Within PET-OMat-S (machine-learned potential), AgCuPS4 in I-4 is found to have an average volume per atom of 22.0 A^3/atom.
orthorhombic Mg₁₄ZnCrO₁₆ in Pmmm was studied in r2SCAN+U, where its zinc electric field gradient (V_zz) equals 2.66 ×10²¹ V/m², its (V_xx − V_yy)/V_zz at the Zn site equals 0.74, its abs(C_Q) for Zn equals 7.86 MHz, its frequency of the uppermost Zn NQR line equals 2.17 MHz, its chromium electric field gradient (V_zz) equals -8.35 ×10²¹ V/m² and its (V_xx − V_yy)/V_zz at the Cr site equals 0.95.
Within r2SCAN and r2SCAN+rVV10, Sr2SiSe4 in Ama2 (remark: signs depend on the cell's orientation) is found to have an optical-phonon contribution to the Pockels tensor element r23 of -0.10 pm/V, an optical-phonon contribution to the Pockels tensor element r51 of -0.21 pm/V, an optical-phonon contribution to the Pockels tensor element r42 of -0.04 pm/V, an optical-phonon contribution to the Pockels tensor element r13 of -0.05 pm/V and an optical-phonon contribution to the Pockels tensor element r33 of 0.73 pm/V.
hexagonal Ni₂Mo₃O₈ in P6₃mc was studied in r2SCAN+U, where its m_e* in the ab plane equals 29 m_0 and its m_e* along c equals 10 m_0.
Within vdW-DF-cx, rhombohedral Bi₃Sb in R3m is found to have a density of 9.26 g/cm^3 and a total density of states (TDOS) at E_F of 0.09 per eV per atom.
Within r2SCAN with HSE06 band edges, the point defect F(O) in monoclinic Y₂Mo₄O₁₅ in P2₁/c (4e site (0.28, 0.65, 0.08)) is found to have a no. of unpaired e⁻ (charge +1) of 0.00 and a no. of unpaired e⁻ (charge 0) of 1.
monoclinic Be₂Si₂AsP₃ in C2 was studied in r2SCAN+rVV10, where its incompressibility equals 97 GPa.
monoclinic Rb₂NaRhI₅Br in Cm was studied in r2SCAN, where its heat of formation equals -1.29 eV atom⁻¹.
Within r2SCAN+rVV10, monoclinic IrTe₅ in C2/m is found to have a bandwidth of hyperbolic dispersion of 0.00 eV and a mean imaginary dielectric constant ε₂ due to interband transitions at wavelengths of 800 to 2500 nm of 43.
Within SevenNet-l3i5 (machine-learned potential), orthorhombic In₃P₂As in Immm (remark: without LO-TO splitting) is found to have a highest optical phonon frequency at Γ of 184 cm-1.
tetragonal BaLa₄Mg₅ in P4/mmm was studied in r2SCAN, where its barium 5d density of states at the Fermi energy per eV per barium atom equals 1.26, its lanthanum 5d density of states at the Fermi energy per eV per lanthanum atom equals 1.44 and its lanthanum 4f density of states at the Fermi energy per eV per lanthanum atom equals 0.12.
Within r2SCAN, orthorhombic Li₅CoH₈ in Cmmm is found to have a ΔE_hull of 20 meV atom⁻¹, a cohesive energy of 2.63 eV atom⁻¹ and a density of 1.45 g/cm^3.
Within r2SCAN, hexagonal ScPtGe in P6₃mc is found to have a DOS at the Fermi level of 0.52 per eV per atom.
tetragonal Sr₄Fe₃IrO₁₂ in P4/m was studied in r2SCAN+U, where its electron DOS mass m_de equals 0.93 m_0, its effective density of states at the conduction band edge at 300 K equals 2.3e+19 per cm³, its gap to the next-higher conduction band in the same spin channel equals 1.68 eV, its energy offset to the CBM of the other spin channel equals 0.14 eV, its effective mass (holes) equals 0.82 m_0 and its density of states effective mass of holes equals 1.1 m_0.
rhombohedral BiTiO₃ in R-3c was studied in SCAN+rVV10, where its theoretical energy gap equals 0.00 eV.
hexagonal Bi₂Cu₂Al₂S₃Cl₈ in P6₃/m was studied in r2SCAN+rVV10 shifted to the HSE06 gap, where its index of refraction at 589 nm for light polarized perpendicular to the c-axis equals 2.46 and its refractive index along the c axis at 589 nm equals 2.18.
orthorhombic ZnTeO₄ in Pbcn was studied in HSE06, where its theoretical energy gap equals 2.43 eV.
Pb7TeO13 in R3m was studied in r2SCAN, where its m_e* equals 0.53 m_0.
The neutral point defect Vac(O) in alpha-nickel molybdate in C2/m (8j site at (0.16, 0.34, 0.58), O-rich conditions) was studied in r2SCAN+U, where its total magnetic moment change ΔM equals -2 μ_B.
triclinic TlPdH₂Cl₈ in P-1 was studied in r2SCAN+rVV10, where its effective electron mass at 7° to the ab-plane normal equals 5.7 m_0 and its m_e* at 6° from [1−10] equals 8.1 m_0.
Within r2SCAN, tetragonal Cs₈ZnIn₁₀ in P4/nnc is found to have an incompressibility of 11 GPa.
Within r2SCAN+SOC, YFeC in P42/mmc is found to have an orbital magnetic moment of iron with spins along c of 0.025 μ_B and a μ_orb of Fe (spins ∥ a) of 0.044 μ_B.
Within r2SCAN, tetragonal Tb₂CdGe₂ in P4/mbm is found to have an ε_2 at 3 eV excluding the intraband (Drude) term of 21 and an ε_2 at 5 eV excluding the intraband (Drude) term of 8.2.
orthorhombic C₄H₁₂CdI₂N₄O₄ in Fdd2 was studied in DD-r2SCANH, where its theoretical energy gap equals 6.54 eV.